TiV2B in Cmcm | r2SCAN (remark: metallic, and in good metals electrons carry most of the heat) | ratio of bulk to shear moduli (K/G) 2.78 | longitudinal acoustic velocity 7.24 km/s | v_t 3.57 km/s | mean sound velocity v_m 4.01 km/s | Debye temperature (Θ_D) 518 K | glass limit of κ_lat 1.5 W/(m·K)